compound & symmetry & method & absorption of a small sphere in water (400 to 700 nm) [μm²/μm³] & absorption of a small sphere in water (700 to 1350 nm) [μm²/μm³] \\
\hline
rhombohedral CaMg$_{2}$Au$_{4}$Zn & R$\bar{3}$m & r²SCAN & 15 & 3.0 \\